compound; symmetry; theory; result
Al₃BC₃; P6₃cm; DFT-r2SCAN; "volume of the unit cell (42 atoms) 479.2 Å³; volume per atom 11.41 Å³"
Zr₄Ru₃Os; I4/mmm; DFT-r2SCAN; volume of the unit cell (16 atoms) 277.9 Å³
AgAl₆; R3̄m; DFT-r2SCAN; "volume of the unit cell (hexagonal axes, Z = 3) 338.5 Å³; volume per atom 16.12 Å³"
GaAlGeO₅; P2₁/c; DFT-r2SCAN; volume of the unit cell (Z = 4) 291.2 Å³
Cs24Pr7ScO24; Cm; r2SCAN0; "volume of the unit cell (Z = 2) 3121 Å³; volume per atom 27.87 Å³"
Sn₄S₅Te₃; R3m; PET-OMat-S (machine-learned potential); "volume of the unit cell (hexagonal axes) 1018 Å³; number of formula units Z 3"
Sc3As2; R-3; DFT-r2SCAN; "volume of the unit cell (hexagonal axes) 908.6 Å³; number of formula units Z 9"
CdZnO₂; Cmmm; MACE-MPA-0 (machine-learned potential); "volume of the unit cell (16 atoms) 245.2 Å³; volume per atom 15.33 Å³"
germanium monotelluride (GeTe); Pmn2₁; r2SCAN+D4; "volume of the unit cell (4 atoms) 112.2 Å³; volume per atom 28.05 Å³"
K₂PdC₄; P3̄m1; DFT-r2SCAN; "volume of the unit cell (7 atoms) 173.8 Å³; volume per atom 24.83 Å³"
molybdenum mononitride (MoN); Pm3̄m; DFT-r2SCAN; "volume of the unit cell 68.64 Å³; number of atoms in the cell 6; volume per atom 11.44 Å³"
MgAc₂O₄; I4/mmm; SevenNet-0 (machine-learned potential); "volume of the unit cell 210.1 Å³; number of formula units Z 2; volume per atom 15.01 Å³"